crystal, symmetry, case, method, remark, computed bandgap energy [eV], experiment
ThAc₄P₅, "I4/m, no. 87", -, r2SCAN+rVV10, -, 0.00, -
Ti₃ZrTe₈, "R3̄m, no. 166", -, HSE06+D3(BJ), -, 0.00, -
CsRbBe2Br6, C2/c, -, r2SCAN+rVV10, -, 4.99, -
Cs₂Te₅, "C2/m, no. 12", in the Rb₂Te₅ lattice, PBEsol, doubtful: the gap is so narrow that the bands may be crossed or inverted, 0.04, -
Pb₇S₅Se₂, "C2/m, no. 12", -, HSE03+SOC, -, 0.20, -
AlSiO₃, "P3̄1m, no. 162", -, HISS, -, 7.61, -
Ir₅Ru (110) surface, "P4/mmm, no. 123", film thickness 7.6 Å, HSE06, -, 0.00, -
CuLi₅O₄, -, "(100) film, roughly 10 angstroms thick, using the ordered phase's crystallographic axes", rev-vdW-DF2, -, 1.06, -
Cr₄FeCuSe₈, "F4̄3m, no. 216", -, r2SCAN, -, 0.10, -
NpBPO, "Pmc2₁, no. 26", -, HSE06, -, 0.00, -
C₁₈H₁₄N₄O₆Zn, "P1̄, no. 2", -, HSE06, -, 2.14, -
SbSc₃S₄Te₂, "Cm, no. 8", -, HSE06, -, 2.74, -
ZnCd₄S₅, "R3m, no. 160", -, DD-r2SCANH with spin-orbit coupling, -, 2.67, -
C21H15NO8, P1, -, HSE06, -, 3.60, -
Co₂CsS₂ (100) surface, "I4/mmm, no. 139", film thickness 7.4 Å, PBEsol+DMFT, -, 0.00, -
SnIn₂SrO₆, "R3, no. 146", -, HSE06, -, 2.90, -
ZrW2O8, P213, -, LDA, -, 3.64, band gap = 4.0 eV (powder)
Hf₂AuNa₃O₆, "Cm, no. 8", without spin polarization, r2SCAN, -, 2.98, -
AgLiO, "I4/mmm, no. 139", -, HSE06, -, 2.39, -
TlNaBr₂, "R3̄m, no. 166", -, r2SCAN+rVV10, -, 3.04, -
La2Mg3Ag, Pmm2, -, r2SCAN, -, 0.00, -
GaSiP, "R3m, no. 160", -, HSE06, -, 1.68, -
AuSbS₃, "P1̄, no. 2", -, r2SCAN+rVV10, -, 0.00, -
Ru₂TlRb₃O₈, "P3̄m1, no. 164", -, HSE06, -, 2.43, -